Simulation summary

r2SCAN predicts that PdZrHf2 in P4/mmm, #123 has an intensity reflection coefficient at 450 nm of 55 %, an intensity reflection coefficient at 550 nm of 63 %, an intensity reflection coefficient at 633 nm of 67 % and an intensity reflection coefficient at 650 nm of 67 %.
r2SCAN predicts that RuTa2Ti in I4/mmm, #139 has an intensity reflection coefficient at 450 nm of 56 %, an intensity reflection coefficient at 550 nm of 54 %, an intensity reflection coefficient at 633 nm of 55 % and an intensity reflection coefficient at 650 nm of 56 %.
r2SCAN gives In5ScCa4 in P4/mmm, #123 an intensity reflection coefficient at 450 nm of 55 %, an intensity reflection coefficient at 550 nm of 58 %, an intensity reflection coefficient at 633 nm of 60 % and an intensity reflection coefficient at 650 nm of 59 %.
r2SCAN predicts that Ni4AuAl5 in P4/mmm has an intensity reflection coefficient at 450 nm of 54 %, an intensity reflection coefficient at 550 nm of 49 %, an intensity reflection coefficient at 633 nm of 50 % and an intensity reflection coefficient at 650 nm of 49 %.
r2SCAN predicts that Ga4Pd3La2Ge in P-4m2, #115 has an intensity reflection coefficient at 450 nm of 52 %, an intensity reflection coefficient at 550 nm of 56 %, an intensity reflection coefficient at 633 nm of 59 % and an intensity reflection coefficient at 650 nm of 61 %.
r2SCAN gives Zn9Ag2Ca3 in Immm, #71 an intensity reflection coefficient at 450 nm of 65 %, an intensity reflection coefficient at 550 nm of 71 %, an intensity reflection coefficient at 633 nm of 76 % and an intensity reflection coefficient at 650 nm of 76 %.
r2SCAN+rVV10 gives La4SrP5 in Immm, #71 an intensity reflection coefficient at 450 nm of 26 %, an intensity reflection coefficient at 550 nm of 27 %, an intensity reflection coefficient at 633 nm of 27 % and an intensity reflection coefficient at 650 nm of 27 %.
r2SCAN gives SnSc3 in P63/mmc, #194 an intensity reflection coefficient at 450 nm of 43 %, an intensity reflection coefficient at 550 nm of 52 %, an intensity reflection coefficient at 633 nm of 51 % and an intensity reflection coefficient at 650 nm of 50 %.
r2SCAN gives ordered ScHf0.5Ti0.5N2 in P2/m, #10 an intensity reflection coefficient at 450 nm of 16 %, an intensity reflection coefficient at 550 nm of 15 %, an intensity reflection coefficient at 633 nm of 57 % and an intensity reflection coefficient at 650 nm of 62 %.
r2SCAN predicts that RuMn2 in Fd-3m, #227 has an intensity reflection coefficient at 450 nm of 58 %, an intensity reflection coefficient at 550 nm of 59 %, an intensity reflection coefficient at 633 nm of 61 % and an intensity reflection coefficient at 650 nm of 60 %.
r2SCAN predicts that Al9Ir3Zr2 in Cmcm, #63 has an intensity reflection coefficient at 450 nm of 49 %, an intensity reflection coefficient at 550 nm of 51 %, an intensity reflection coefficient at 633 nm of 55 % and an intensity reflection coefficient at 650 nm of 55 %.
r2SCAN gives SnTl2La in P4/mmm, #123 an intensity reflection coefficient at 450 nm of 60 %, an intensity reflection coefficient at 550 nm of 69 %, an intensity reflection coefficient at 633 nm of 72 % and an intensity reflection coefficient at 650 nm of 72 %.
r2SCAN predicts that GaPtTiMg in F-43m, #216 has an intensity reflection coefficient at 450 nm of 44 %, an intensity reflection coefficient at 550 nm of 40 %, an intensity reflection coefficient at 633 nm of 49 % and an intensity reflection coefficient at 650 nm of 49 %.
r2SCAN predicts that PtNiLa2 in P21/m, #11 has an intensity reflection coefficient at 450 nm of 54 %, an intensity reflection coefficient at 550 nm of 53 %, an intensity reflection coefficient at 633 nm of 57 % and an intensity reflection coefficient at 650 nm of 57 %.
r2SCAN gives InZnCa2 in P4/mmm, #123 an intensity reflection coefficient at 450 nm of 59 %, an intensity reflection coefficient at 550 nm of 51 %, an intensity reflection coefficient at 633 nm of 58 % and an intensity reflection coefficient at 650 nm of 58 %.
r2SCAN+rVV10 gives Sr5Au2N2 in C2/m an intensity reflection coefficient at 450 nm of 29 %, an intensity reflection coefficient at 550 nm of 39 %, an intensity reflection coefficient at 633 nm of 39 % and an intensity reflection coefficient at 650 nm of 37 %.